When Al2In2NP3 in Pmm2, No. 25 (-3% uniaxial strain along [010]) is calculated with PET-OMAD-S (machine-learned potential), the volume per atom is 19.6 Å^3/atom. When Pm-3m SrMg(100) on Fm-3m TaN(100) is calculated with r2SCAN+rVV10, the work of separation is 1.70 J/m^2, the shortest distance across the interface is 2.07 Å and the work function of SrMg minus that of TaN is 0.284 eV. When PNBrCl in Cm, No. 8 (1 + 1 superlattice) is calculated with GLLB-SC, the directionally averaged hole effective mass (harmonic mean) is 2.822 mₑ. We ran PBE0 on alpha-zinc silicate and found that its enthalpy of formation is -2.19 eV atom⁻¹. When it is measured, the formation enthalpy is -1636.7 kJ/mol (298 K). We ran DFT (PBEsol) on AlCoGe in P4/nmm, No. 129 (+1% biaxial strain in the (110) plane) and found that its frequency of the lowest Γ-point optical mode (negative values denote imaginary frequencies) is 137.4 cm⁻¹. We ran AMSET without the carriers' screening of phonons (r2SCAN's bands fitted to HSE06's, with spin-orbit coupling) on BiLiCs2 in P6_3/mmc, No. 194 (temperature: 600, bands: hse06, carriers: holes, doping: 19) and found that its AMSET thermopower at 600 K for 10¹⁹ cm⁻³ hole doping is 328 μV K⁻¹, its p-type PF_max (AMSET, 600 K) is 2.5 μW/(cm K²), its maximum p-type power factor along the best axis at 600 K from AMSET is 3.1 μW/(cm K²), its thermoelectric power factor (PF) anisotropy ratio, best/worst axis, with hole doping optimized for the best axis (AMSET, T = 600 K) is 2.4 and its figure of merit zT at 600 K and optimal hole doping, using an assumed value of κ_l is 0.14. When a native silver interstitial (Ag(i)) in delafossite ScAgO2 in R-3m, No. 166 (in equilibrium with the phases into which the crystal would decompose) is calculated with r2SCAN with HSE06 band edges, the charge-state 0 formation energy (E_F at the VB maximum) is 3.25 eV, the charge-state -1 formation energy (E_F at the VB maximum) is 6.21 eV and the charge-state -2 formation energy (E_F at the VB maximum) is 10.18 eV. When Al2Cu4La in I4/mmm, No. 139 is calculated with r2SCAN meta-GGA, the reflectance trough wavelength is 600 nm and the reflectance at the local minimum of the reflection spectrum is 55 %.